monoclinic Sr2Cu2S3 (strontium copper sulfide) in #12, 300 K; r2SCAN; median velocity of phonons carrying heat along the worst-conducting direction: 1.2 km s⁻¹; median heat-carrier lifetime in the least thermally conductive direction: 7.9 ps